Computed values

Task: estimate the DFT (r2SCAN) result for orthorhombic AgNbS3 (Cmcm).
Answer: isochoric heat capacity (50 K) 28.5 J/(mol K), isochoric heat capacity (100 K) 61.0 J/(mol K), isochoric heat capacity (200 K) 99.0 J/(mol K), isochoric heat capacity (298 K) 111.5 J/(mol K), isochoric heat capacity (600 K) 121.0 J/(mol K) and isochoric heat capacity (1000 K) 123.5 J/(mol K)

Task: estimate the PBEsol+DMFT result for trigonal WMo2O8 (P-3m1).
Answer: electronic heat capacity coefficient γ 7.71 mJ/(mol K²)

Q: What does DFT (r2SCAN) give for CaSi (Cmcm)?
A: The energy above hull is 22 meV/atom, the cohesive energy is 3.96 eV/atom, the states at Fermi level is 0.42 per eV per atom, the unenhanced Sommerfeld coefficient is 1.96 mJ/(mol K²) and the density is 2.38 g/cm³.
Measurements on CaSi (orthorhombic, Cmcm) find a density of 2.39 g/cm³ (298 K).

Q: What does r2SCAN+rVV10 give for rock salt EuTe?
A: The energy above hull is 0.0 meV/atom, the cohesive energy is 4.42 eV/atom, the states at Fermi level is 0.20 per eV per atom, the unenhanced Sommerfeld coefficient is 0.94 mJ/(mol K²), the density is 6.74 g/cm³ and the formation energy with spin-orbit coupling is -1.965 eV/atom.
Experiment gives it a density of 6.48 g/cm³ and a formation enthalpy of -389.9 kJ/mol (rock-salt, 298 K).

Task: estimate the PBEsol+DMFT result for tetragonal ZrTa2Nb3 (P4/mmm).
Answer: electronic heat capacity coefficient γ 23.268 mJ/(mol K²)

Task: estimate the r2SCAN+rVV10 result for monoclinic Ta2VTe6 (C2/m).
Answer: energy above hull 27 meV/atom, cohesive energy 4.51 eV/atom, states at Fermi level 0.21 per eV per atom, unenhanced Sommerfeld coefficient 4.41 mJ/(mol K²), density 7.89 g/cm³ and formation energy with spin-orbit coupling -0.440 eV/atom

Q: What does PBEsol+DMFT give for tetragonal La4Co3IrGe4 (I-42m)?
A: The electronic heat capacity coefficient γ is 40.66 mJ/(mol K²).

Q: What does PBEsol, harmonic give for rhombohedral V3Ru5CuGe (R3m) (element: Ge)?
A: The ratio of the lowest phonon gap's upper edge to its lower (1 if there is no gap) by PBEsol is 1, the zero-point energy by PBEsol is 36.2 meV per atom, the vibrational entropy at 298 K by PBEsol is 289 J/(mol K), the mean frequency of Ge's vibrations by PBEsol is 202 cm⁻¹, the mean force constant of Ge by PBEsol is 191 N/m and the root-mean-square displacement of Ge along one axis at 0 K by PBEsol is 0.0361 Å.

Task: estimate the DFT (r2SCAN) result for orthorhombic Hf4ZnGa3 (Pmm2).
Answer: energy above hull 26 meV/atom, cohesive energy 4.93 eV/atom, states at Fermi level 0.53 per eV per atom, unenhanced Sommerfeld coefficient 10.00 mJ/(mol K²), density 11.13 g/cm³ and formation energy with spin-orbit coupling -0.496 eV/atom

Task: estimate the PBEsol+DMFT result for Ti4CN3 (P2/m).
Answer: electronic heat capacity coefficient γ 7.440 mJ/(mol K²)

Q: What does DFT (r2SCAN) give for cubic DyTl (Pm-3m) (remark: 4f levels left out)?
A: The energy above hull is 16 meV/atom, the states at Fermi level is 0.69 per eV per atom, the unenhanced Sommerfeld coefficient is 3.26 mJ/(mol K²), the density is 11.42 g/cm³ and the formation energy with spin-orbit coupling is -0.498 eV/atom.

Task: estimate the PBEsol+DMFT result for tetragonal NbFeNi2 (I4/mmm).
Answer: electronic heat capacity coefficient γ 36.608 mJ/(mol K²)

Task: estimate the DFT (PBEsol) result for CSi5 (P3m1).
Answer: lowest optical phonon at the zone centre (negative if imaginary) 95.74 cm⁻¹, mean linear thermal expansion coefficient at 300 K 2.925 10⁻⁶/K, mean Grüneisen parameter at 300 K 0.451, heat capacity at constant pressure at 300 K 114.90 J/(mol K) and entropy at 298.15 K 106.74 J/(mol K)

Q: What does DFT (r2SCAN) give for orthorhombic Ca2Au3Ga5 (Cmc2_1)?
A: The energy above hull is 19 meV/atom, the cohesive energy is 3.43 eV/atom, the states at Fermi level is 0.34 per eV per atom, the unenhanced Sommerfeld coefficient is 8.1 mJ/(mol K²), the density is 8.77 g/cm³ and the formation energy with spin-orbit coupling is -0.586 eV/atom.

Task: estimate the DFT (r2SCAN) result for La6Co13Pb (I4/mcm).
Answer: energy above hull 14 meV/atom, cohesive energy 4.51 eV/atom, states at Fermi level 0.63 per eV per atom, unenhanced Sommerfeld coefficient 29.6 mJ/(mol K²), density 7.83 g/cm³ and formation energy with spin-orbit coupling -0.125 eV/atom

Task: estimate the PBEsol+DMFT result for cubic V2MoCr (Fm-3m).
Answer: electronic heat capacity coefficient γ 8.508 mJ/(mol K²)